Calculated properties

hexagonal TiTaGaC [P6_3mc, #186]; r²SCAN; zz component of the C electric-field-gradient tensor in its principal axis system: 0.22 ×10²¹ V/m²; C quadrupolar asymmetry parameter ηQ: 0.00
Ba3InAlGe2 [Imm2]; r²SCAN; average Ba Bader charge: 1.18 e; average In Bader charge: -0.74 e; average Al Bader charge: 0.62 e; average Ge Bader charge: -1.71 e
triclinic Ba2Cu2F7 [P-1, #2]; r2SCAN+U; magnetization: 0.062 T
spinel Sn3N4 [Fd-3m, #227], sulfur substituting for nitrogen (S_N), in equilibrium with the host's decomposition products; r2SCAN with HSE06 band edges (remark: further charges may be stable); formation energy E_f of the defect with charge 0 for a Fermi level at the top of the valence band: 1.50 eV
monoclinic La3AuO6 [P2/m, #10]; r2SCAN shifted to the HSE06 gap; refractive index n (λ → ∞): 2.13; optical permittivity ε_opt: 4.56; index of refraction at 589 nm: 2.19; double refraction at long wavelengths: 0.216; Δn at 589 nm: 0.250; Abbe number: 27
tetragonal Ag2MgGeS4 [I-4, #82], absolute temperature 300 K; r²SCAN; heat-carrier mean free path (median): 6.9 nm; v_median of heat-carrying phonons: 1.5 km/s; median relaxation time τ of the heat carriers: 4.7 ps
triclinic Ca2(Se2O5)(SeO3) [P-1, #2]; r²SCAN; electron effective mass me* at 36° from the (001) normal: 0.95 mₑ; electron effective mass along a direction 37° from [100]: 5.8 mₑ; electron effective mass at 7° from the b axis: 18 mₑ
rhombohedral MoS2(0001) deposited on Ag2ZnSiS4(010); r2SCAN+rVV10 with HSE06 band edges; valence band offset (MoS2 relative to Ag2ZnSiS4): 1.03 eV; conduction band offset (MoS2 relative to Ag2ZnSiS4): -0.54 eV
monoclinic Ag2Rh3O8 [C2/m, #12]; HSE; computed electronic band gap: 0.13 eV
Sc3ZrNi4 [R-3m]; r²SCAN; elastic stiffness constant C11: 188 GPa; elastic stiffness constant C12: 94.1 GPa; elastic stiffness constant C13: 90.5 GPa; elastic stiffness constant C33: 187 GPa; elastic stiffness constant C44: 50.7 GPa; elastic stiffness constant C14: 2.9 GPa
trigonal SrMgAu2Ge2 [P-3m1, #164]; r²SCAN; intensity reflection coefficient at 450 nm: 39 %; intensity reflection coefficient at 550 nm: 41 %; intensity reflection coefficient at 633 nm: 51 %; intensity reflection coefficient at 650 nm: 53 %
NdMnSbO [P4/nmm], at 300 K; r²SCAN; 50% thermal conductivity accumulation frequency: 55 1/cm; 90% thermal conductivity accumulation frequency: 200 1/cm
trigonal Ge5Te6 [P-3m1, #164]; r2SCAN+rVV10; volume: 27.2 Å3/atom
monoclinic Ba3RhPd [P2_1/m, #11]; r²SCAN; resistivity × MFP, worst axis: 45.1 ×10⁻¹⁶ Ω m²; degree of spin polarization of the current: 12 %
Hf8C4N3 [C2/m]; r²SCAN; nearest-neighbour Hf–C distance: 2.24 Å; nearest-neighbour Hf–N distance: 2.29 Å
monoclinic Ba4PN [P2/m, #10]; r2SCAN+rVV10; volume: 42.0 Å3/atom
tetragonal Cu5SnAs [P4/mmm, #123]; r²SCAN; elastic stiffness constant C11: 164 GPa; elastic stiffness constant C12: 80.2 GPa; elastic stiffness constant C13: 108 GPa; elastic stiffness constant C33: 140 GPa; elastic stiffness constant C44: 45.3 GPa; elastic stiffness constant C66: 24.2 GPa
tetragonal CoRhPt6 [P4/mmm, #123]; r²SCAN (remark: metallic, and in good metals electrons carry most of the heat); B/G ratio: 2.56; speed of sound (longitudinal): 4.47 km/s; speed of sound (transverse waves): 2.26 km/s; mean sound velocity vm: 2.54 km/s; characteristic Debye temperature Θ: 308 K; lower limit of lattice thermal conductivity: 0.83 W m⁻¹ K⁻¹
tetragonal ScPd4As2 [P4_2/mnm, #136], lead substituting for arsenic (Pb_As), site fraction 1/8; LDA; N(E) within ~0.4 eV of EF: 0.601 states/eV per atom
monoclinic Sr2GeAs2 [P2_1/c, #14]; r2SCAN+rVV10; K0: 44 GPa
double perovskite Sr2InTaO6, absolute temperature 600 K; r²SCAN; phonon thermal conductivity in the a direction inside one 100 nm grain: 2.0 W m⁻¹ K⁻¹; lattice thermal conductivity along the b axis within a single 100 nm grain: 2.0 W m⁻¹ K⁻¹; c-axis lattice thermal conductivity of a single 100 nm grain: 2.1 W m⁻¹ K⁻¹
tetragonal CaPd4Zn8 [I4/mmm, #139]; r²SCAN; K0: 109 GPa
tetragonal TiRh [P4/mmm, #123]; r²SCAN; spectral position of the reflectivity minimum: 530 nm; R_min at the reflectivity dip: 46 %
BP(100) with a MoP2(010) overlayer; r2SCAN+rVV10; shortest interatomic distance across the interface: 1.96 Å